compound, space group, method, remark, result
(110) Ca3 O1 Zn1 surface, Pm-3m, r2SCAN, -, work function 2.66 eV
Cs1 Gd1 Hg1 Se3, Cmcm, r2SCAN+rVV10, -, bulk-to-shear modulus ratio 1.55; compressional wave velocity 2.81 km/s; v_t 1.66 km/s; average acoustic velocity 1.84 km/s; T_Debye 174 K; minimum lattice thermal conductivity 0.34 W/m·K
Rh(100) (Fm-3m)/CdSnP2(100) (I-42d) interface, -, r2SCAN+rVV10 with HSE06 band edges, this method failed a lab check: a barrier's change between two metals on one substrate, Schottky barrier height for electrons 0.46 eV; Schottky barrier height for holes 0.73 eV
C20H16Cl2O4, P-1, r2SCAN+rVV10, -, hull distance 241 meV atom⁻¹; crystal binding energy relative to isolated atoms 5.09 eV per atom; density ρ 1.56 g/cc